Crystal  Symmetry  Case  measured  Method  Remark  Result
orthorhombic Na2HgPb intermetallic  Cmcm, No. 63  -  -  r²SCAN  -  bulk modulus B0 18 GPa
chalcopyrite TlAgSe2  -  (100) in-plane biaxial strain of -2.25%  -  AM05  without LO-TO splitting  ω_max(Γ) 178 cm⁻¹
tetragonal MgAg4Au4 intermetallic  I4/mmm, No. 139  -  -  r²SCAN  -  Ag 4d contribution to N(EF) in states per eV per Ag atom 0.050; Au 5d contribution to N(EF) in states per eV per Au atom 0.076
rhombohedral nickel boride NiB4  R-3m, No. 166  -  -  r²SCAN  metallic, and in good metals electrons carry most of the heat  Pugh's ratio B/G 1.50; longitudinal sound velocity 10.2 km s⁻¹; transverse wave speed cT 6.08 km s⁻¹; mean sound velocity vm 6.73 km s⁻¹; Debye temperature TD 1034 K; glass limit of κ_lat 3.3 W/mK
orthorhombic ReCsO4  -  (001) slab, top layer O, then O and Re  -  r²SCAN  -  energy of occupied surface states above the valence band maximum 0.13 eV; scalar surface stress ½ Tr f (positive if tensile) 0.1 N/m
monoclinic DyAg(C2O4)(SO4)·H2O  C2/m, No. 12  -  -  r²SCAN+rVV10  -  hole effective mass along the b axis 1.8 m₀; mh* (6° from c) 3.1 m₀; effective mass of holes at 6° to the bc-plane normal 17 m₀
rhombohedral Zr2VAl3 intermetallic  R-3m, No. 166  -  -  r²SCAN  metallic, and in good metals electrons carry most of the heat  Pugh's ratio B/G 1.27; longitudinal sound velocity 7.09 km s⁻¹; transverse wave speed cT 4.40 km s⁻¹; mean sound velocity vm 4.85 km s⁻¹; Debye temperature TD 552 K; glass limit of κ_lat 1.3 W/mK
ferroelectric orthorhombic HfO2  -  substitutional Y on the Hf site adjacent to substitutional Ta on the Hf site  -  HSE  some electrons of Ta_Hf–Y_Hf(-4) may be the host's own; some electrons of Ta_Hf(-3) may be the host's own  binding energy for (Ta(Hf)-Y(Hf))^4- from Ta(Hf)^3- + Y(Hf)^1- (energy released on pairing) -0.25 eV
orthorhombic radium gold tin sulfide RaAu2SnS4  I222, No. 23  -  -  TASK  -  computed Eg^dir − Eg (TASK) 0.03 eV
PbClF(001) (P4/nmm) with a Ru(10-10) (P63/mmc) overlayer  -  -  -  r²SCAN+rVV10  this method failed a lab check: work of separation  work of separation W_sep 0.975 J/m2
rhombohedral calcium lanthanum tantalum oxide Ca2LaTaO6  R-3, No. 148  -  -  HSE  -  computed smallest valence-to-conduction band separation at the same k-point 5.54 eV; computed fundamental gap including spin–orbit effects 5.33 eV; computed smallest direct gap including spin–orbit coupling (SOC) 5.52 eV
rhombohedral La8SbAs3Te4  R-3m, No. 166  -  -  r²SCAN+rVV10  -  Te 5s contribution to N(EF) in states per eV per Te atom 0.002; Te 5p contribution to N(EF) in states per eV per Te atom 0.067
TiPd8Sb2  Immm  -  -  r²SCAN  -  average interband ε₂ between 800 and 2500 nm 44
cubic ZrSrO3  Pm-3m, No. 221  n-type conduction  -  r²SCAN with spin–orbit coupling  -  thermoelectric power at 300 K and a carrier density of 1e+18 cm⁻³ -520 μV/K; thermoelectric power at 300 K and a carrier density of 1e+19 cm⁻³ -325 μV/K; thermoelectric power at 300 K and a carrier density of 1e+20 cm⁻³ -154 μV/K; thermoelectric power at 300 K and a carrier density of 1e+21 cm⁻³ -48 μV/K
monoclinic NaIBr4  C2/c, No. 15  -  -  r²SCAN+rVV10  -  energy above the hull (EAH) 20 meV/atom; atomization energy per atom 2.03 eV atom⁻¹; crystal density 3.80 g cm⁻³; ΔHf (incl. SOC) -0.607 eV atom⁻¹
KTaSe3  P63mc  -  -  r²SCAN+rVV10  -  Ta 5d contribution to N(EF) in states per eV per Ta atom 0.095; Se 4p contribution to N(EF) in states per eV per Se atom 0.16
rhombohedral Ca2NAt  R-3m, No. 166  absolute temperature 300 K  -  r²SCAN  -  median phonon mean free path for heat conduction 19 nm; median speed of heat-carrying phonons 2.2 km s⁻¹; median phonon scattering time for heat-carrying modes 11 ps
orthorhombic CuSbTe2  Pnma, No. 62  -  -  r²SCAN+rVV10  -  stiffness coefficient c44 23.4 GPa; stiffness coefficient c55 20.0 GPa; stiffness coefficient c66 20.5 GPa
triclinic C13H13BrN2O4  P-1, No. 2  -  -  r²SCAN+rVV10  -  energy above the hull (EAH) 396 meV/atom; atomization energy per atom 4.77 eV atom⁻¹; crystal density 1.80 g cm⁻³
a-Ga0.95In0.05Ox  -  -  -  r²SCAN with HSE06's shift  a learned potential made the glass  refractive index at a wavelength of 633 nm 1.907
tetragonal Sr4IrAu intermetallic  P4/mmm, No. 123  (101) slab, 4.2 Å thin film  -  LDA  -  E_vac − EF 1.41 eV
tetragonal CrRePt6 intermetallic  P4/mmm, No. 123  -  -  PET-OMat-S (machine-learned potential)  -  E_f -0.10 eV atom⁻¹
tetragonal iridium nickel tin carbide Ir2Ni4Sn2C  P4/mmm, No. 123  -  -  LDA  -  mean density of states in a window of roughly ±0.2 eV centred on EF 0.640 states/eV per atom
BPxAs1−xO4 (x = 0.476)  I-4, No. 82  configurationally random alloy  -  r²SCAN  -  average P–O bond length 1.53 angstrom; average As–O bond length 1.68 angstrom
inverse spinel NiFe2O4  Imma  -  NiFe2O4 (spinel, Fd-3m): bulk modulus = 182 GPa  RPBE  -  bulk modulus B0 159 GPa
Bi2Se3(0001) (R-3m) with a TiC(100) (Fm-3m) overlayer  -  -  -  r²SCAN+rVV10  this method failed a lab check: work of separation  work of separation W_sep 0.41 J/m2
monoclinic LaSiO3  P21/c, No. 14  -  -  r²SCAN  -  crystal density 4.03 g cm⁻³; decomposition energy ΔEd (compound minus competing phases) 202 meV/atom; atomization energy per atom 6.58 eV atom⁻¹
Sr2BN2F  Pnma  holes  -  HSE06 with spin–orbit coupling  -  thermoelectric power at 600 K and a carrier density of 1e+18 cm⁻³ 623 μV/K; thermoelectric power at 600 K and a carrier density of 1e+19 cm⁻³ 425 μV/K; thermoelectric power at 600 K and a carrier density of 1e+20 cm⁻³ 232 μV/K; thermoelectric power at 600 K and a carrier density of 1e+21 cm⁻³ 71 μV/K
triclinic Rb2In2Te6O16  P-1, No. 2  -  -  HSE  -  computed smallest valence-to-conduction band separation at the same k-point 4.39 eV; computed fundamental gap including spin–orbit effects 4.29 eV; computed smallest direct gap including spin–orbit coupling (SOC) 4.37 eV
triclinic niobium sulfide Nb2S9  P-1, No. 2  H interstitial  -  r²SCAN+rVV10 with HSE06 band edges  -  number of unpaired spins in charge state +1 0.00; number of unpaired spins in charge state 0 1; number of unpaired spins in charge state -1 0.00
YRuGa4  Pmma  -  -  r²SCAN  metallic, and in good metals electrons carry most of the heat  Pugh's ratio B/G 2.00; longitudinal sound velocity 4.92 km s⁻¹; transverse wave speed cT 2.70 km s⁻¹; mean sound velocity vm 3.01 km s⁻¹; Debye temperature TD 343 K; glass limit of κ_lat 0.84 W/mK
hexagonal YBaGe4N7  P63mc, No. 186  absolute temperature 300 K  -  r²SCAN  -  lattice contribution to the thermal conductivity 7.1 W/mK; isotope-pure lattice thermal conductivity (LTC) 7.2 W/mK; phonon thermal conductivity for a grain size of 100 nm 4.1 W/mK; phonon thermal diffusivity 3.2 mm²/s; heat capacity at constant volume (Cv) 2.22 MJ/(m³ K); Cv-weighted anharmonic phonon linewidth as % of frequency 1.1